Simulation summary

crystal & symmetry & theory & result \\
\hline
Ga$_2$In$_3$N$_5$ & #139 & SevenNet-0 (machine-learned potential) & cell volume 239.7 Å³; number of formula units Z 2 \\
HfSi$_3$O$_8$ & #156 & GGA-PBEsol & cell volume (12 atoms) 237.6 Å³ \\
Ti$_3$ZnO & #63 & r²SCAN & cell volume (20 atoms) 267.8 Å³ \\
HgAlAsSe & R3m & PBEsol+D3(BJ) & cell volume (hexagonal axes) 297.0 Å³; number of atoms in the cell 12; volume per atom 24.75 Å³ \\
WIrAl$_3$ & #107 & GGA-PBE & cell volume 147.1 Å³; number of atoms in the cell 10 \\
BaCd$_2$O$_3$ & #71 & r²SCAN & cell volume (12 atoms) 192.4 Å³ \\
Pb$_2$IBrF$_2$ & #99 & r2SCAN+rVV10 & cell volume (6 atoms) 143.7 Å³ \\
Y$_2$InGaO$_6$ & #187 & GGA-PBE & cell volume 136.1 Å³; number of atoms in the cell 10; volume per atom 13.61 Å³ \\
1T-platinum(IV) selenide & - & LDA & cell volume (3 atoms) 60.10 Å³ \\
SrCaSc$_4$O$_8$ & #216 & GGA-PBEsol & cell volume 757.3 Å³; number of formula units Z 4 \\
LuAlSeS$_2$ & #160 & r²SCAN & cell volume (hexagonal axes, Z = 3) 365.6 Å³ \\
alpha-zirconium chloronitride & #59 & LDA & cell volume 111.5 Å³; number of formula units Z 2 \\
SnGe$_3$S$_4$ & #6 & rev-vdW-DF2 & cell volume 174.7 Å³; number of atoms in the cell 8 \\
MoH$_2$ (molybdenum dihydride) & #225 & r²SCAN & cell volume (Z = 4) 84.84 Å³ \\
GaAl$_3$NSb$_3$ & #8 & GGA-PBE & cell volume (Z = 2) 389.7 Å³ \\
Sc$_2$TaNbSe$_6$ & #146 & SevenNet-0 (machine-learned potential) & cell volume (hexagonal axes) 687.5 Å³; number of atoms in the cell 30; volume per atom 22.92 Å³ \\
Sr$_7$Sn$_3$O$_2$ & #65 & r²SCAN & cell volume (24 atoms) 681.1 Å³; volume per atom 28.38 Å³ \\
SO3 & P6322 & r²SCAN & cell volume (8 atoms) 59.54 Å³; volume per atom 7.442 Å³ \\
CaMn2O5 & Pmmn & GGA-PBEsol & cell volume 164.6 Å³; number of formula units Z 2; volume per atom 10.29 Å³ \\
La$_2$RuCuH$_2$ & #160 & r²SCAN & cell volume (hexagonal axes) 332.5 Å³; number of formula units Z 3 \\
LaCd$_3$N$_3$ & #176 & HSE06 & cell volume 257.5 Å³; number of atoms in the cell 14 \\
NiPt$_3$Si$_4$ & #6 & GGA-PBE & cell volume (Z = 1) 116.8 Å³ \\
Y$_2$RuNi$_3$ & #166 & HSE06 & cell volume (hexagonal axes, Z = 3) 281.1 Å³ \\
Ru$_2$Ir$_2$Co & #71 & GGA-PBEsol & cell volume (10 atoms) 130.4 Å³ \\